{"compound": "cubic KAg3F4", "space_group": "Pm-3n, cubic", "method": "r2SCAN meta-GGA", "EFG tensor eigenvalue V_zz for K [×10²¹ V/m²]": 0.00, "EFG tensor eigenvalue V_zz for Ag [×10²¹ V/m²]": 21.4, "Ag-site field-gradient asymmetry parameter": 0.00, "EFG tensor eigenvalue V_zz for F [×10²¹ V/m²]": -5.59, "F-site field-gradient asymmetry parameter": 0.00}
{"compound": "tetragonal VZn3Cu2", "space_group": "P4/mmm, tetragonal", "method": "HISS+SOC", "calculated electronic band gap [eV]": 0.00}